DFT results

LiScNiGa (F-43m), spin-orbit: if heavy by phonons alone in r2SCAN, at 300 K → phonon-limited resistivity at 300 K 44.12 μΩ cm, mean free path of electrons at 300 K in r2SCAN, with any correction for spin-orbit coupling 2.7 nm